DFT results

When RbAuP (P41212) is calculated with DFT-r2SCAN, the electronic permittivity is 6.67.